DFT results

compound & symmetry & case & theory & remark & result \\
\hline
amorphous Si4O5N2 & - & N on O's site, mean over sites & HSE & this method failed its lab check in oxides; a learned potential made the glass; HSE06 spreads holes too much in silica; often metastable & (+/0) charge transition level above the VBM 0.30 eV; (+/0) charge transition level below the CBM 5.16 eV \\
Zn2SeS & R3m & interstitial H & DD-RSH-CAM & - & (+/−) charge transition level above the VBM 2.13 eV; (+/−) charge transition level below the CBM 1.11 eV \\
monoclinic CuSi$_2$P$_3$ & Cc, monoclinic & vanadium atom occupying a Cu lattice site & HSE & - & (+/0) charge transition level above the VBM 0.78 eV; (+/0) charge transition level below the CBM 0.20 eV \\
monoclinic Rb$_2$GeS$_3$ & C2/m, monoclinic & interstitial H & DD-RSH-CAM & - & (+/−) charge transition level above the VBM 2.88 eV; (+/−) charge transition level below the CBM 1.91 eV \\
MgCd2ZnTe4 & I-4 & Li on Cd's site, site 2c at 0 0.5 0.25 & r2SCAN+rVV10 with HSE06 band edges & - & (0/−) charge transition level above the VBM 0.10 eV; (0/−) charge transition level below the CBM 2.04 eV \\
amorphous MgAl2O4 & - & Rh on Mg's site, mean over sites & r²SCAN & the same calculation in HSE06 failed its lab check; a learned potential made the glass & (2+/+) charge transition level above the VBM 0.11 eV; (+/0) charge transition level above the VBM 1.75 eV; (0/−) charge transition level above the VBM 2.93 eV \\
amorphous InGaZnO$_4$ & - & La atom occupying an In site, arithmetic mean over sites & r²SCAN & the same calculation in HSE06 failed its lab check; a learned potential made the glass & (+/0) charge transition level above the VBM -0.05 eV \\
orthorhombic Mg$_4$Te$_3$S & Pmn2$_1$, orthorhombic & Te vacancy defect, 2a (0, 0.16, 0.61) & DD-RSH-CAM & - & (2+/0) charge transition level above the VBM 2.43 eV; (2+/0) charge transition level below the CBM 1.60 eV; (0/−) charge transition level above the VBM 3.39 eV; (0/−) charge transition level below the CBM 0.64 eV; (−/2−) charge transition level above the VBM 3.78 eV; (−/2−) charge transition level below the CBM 0.25 eV \\
orthorhombic CdP$_2$ & Pna2$_1$, orthorhombic & Se atom occupying a P lattice site, 4a (0.01, 0.73, 0.15) & r2SCAN with HSE06 band edges & further charges may be stable & (+/−) charge transition level above the VBM 1.44 eV; (+/−) charge transition level below the CBM 0.67 eV \\
alpha-GeS & - & Sm atom occupying a Ge lattice site & HSE & further charges may be stable; 4f levels left out & (+/0) charge transition level above the VBM 1.66 eV; (+/0) charge transition level below the CBM 0.03 eV \\
polar orthorhombic ZrO$_2$ & - & Cu atom occupying a Zr lattice site & DD-RSH-CAM & further charges may be stable & (+/0) charge transition level above the VBM 1.76 eV; (+/0) charge transition level below the CBM 4.68 eV; (0/2−) charge transition level above the VBM 1.79 eV; (0/2−) charge transition level below the CBM 4.65 eV \\
monoclinic Sb$_4$(P$_2$Se$_6$)$_3$ & P2$_1$/c, monoclinic & As atom occupying a Se lattice site, 4e Wyckoff site, (x, y, z) = (0.16, 0.65, 0.11) & HSE & - & (+/−) charge transition level above the VBM 0.78 eV; (+/−) charge transition level below the CBM 1.29 eV \\
monoclinic AgBi$_3$Te$_5$ & C2/m, monoclinic & Bi vacancy defect, 4i Wyckoff site with reduced coordinates (0.03, 0, 0.29) & r2SCAN+rVV10 with HSE06 band edges & further charges may be stable & (+/3−) charge transition level above the VBM 0.01 eV; (+/3−) charge transition level below the CBM 0.58 eV \\
ferroelectric LiNbO3 & R3c & Ru on Nb's site & r2SCAN with HSE06 band edges & - & (−/2−) charge transition level above the VBM 3.55 eV; (−/2−) charge transition level below the CBM 1.48 eV; (2−/3−) charge transition level above the VBM 3.94 eV; (2−/3−) charge transition level below the CBM 1.09 eV \\
triclinic Y$_2$MoO$_3$(SeO$_3$)$_3$ & P$\bar{1}$, triclinic & vanadium atom occupying a Mo lattice site & r2SCAN with HSE06 band edges & - & (0/−) charge transition level above the VBM 1.27 eV; (0/−) charge transition level below the CBM 2.92 eV \\
InGaS3 & Cmc21 & Si on Ga's site & DD-RSH-CAM & further charges may be stable & (+/0) charge transition level above the VBM 3.21 eV; (+/0) charge transition level below the CBM 0.04 eV \\
MgSeO4 & Cmcm & Li on Mg's site & r2SCAN with HSE06 band edges & further charges may be stable & (0/−) charge transition level above the VBM 1.65 eV; (0/−) charge transition level below the CBM 3.69 eV \\
monoclinic GaNbO$_4$ & C2/m, monoclinic & W atom occupying a Nb lattice site & r2SCAN with HSE06 band edges & further charges may be stable & (+/0) charge transition level above the VBM 4.12 eV; (+/0) charge transition level below the CBM 1.00 eV \\
amorphous HfO2 & - & Y on Hf's site, mean over sites & r²SCAN & the same calculation in HSE06 failed its lab check; a learned potential made the glass & (0/−) charge transition level above the VBM 0.27 eV \\
InSbO4 & P21/c & interstitial Sb & HSE & further charges may be stable & (3+/2+) charge transition level above the VBM 2.53 eV; (3+/2+) charge transition level below the CBM 0.21 eV; (2+/+) charge transition level above the VBM 2.64 eV; (2+/+) charge transition level below the CBM 0.10 eV \\
β-Si$_3$N$_4$ & P6$_3$/m, hexagonal & Pd atom occupying a Si lattice site & r2SCAN with HSE06 band edges & - & (0/−) charge transition level above the VBM 1.85 eV; (0/−) charge transition level below the CBM 3.92 eV; (−/2−) charge transition level above the VBM 2.93 eV; (−/2−) charge transition level below the CBM 2.84 eV \\
sillimanite (Al2SiO5) & Pnma & interstitial Al & r2SCAN with HSE06 band edges & further charges may be stable & (3+/2+) charge transition level above the VBM 4.51 eV; (3+/2+) charge transition level below the CBM 2.56 eV \\
Ag2CdSnS4 & Pc & Sr on Ag's site, site 2a at 0 0.16 0 & r2SCAN+rVV10 with HSE06 band edges & - & (+/0) charge transition level above the VBM 1.56 eV; (+/0) charge transition level below the CBM 0.02 eV \\
BaCu2GeS4 & P3121 & Ba on Cu's site & r2SCAN with HSE06 band edges & further charges may be stable & (+/−) charge transition level above the VBM 1.79 eV; (+/−) charge transition level below the CBM 0.59 eV \\
w-AlN & - & Ge–vacancy complex (Ge$_{Al}$–v$_{Al}$) & HSE & - & (−/2−) charge transition level above the VBM 2.40 eV; (−/2−) charge transition level below the CBM 3.20 eV \\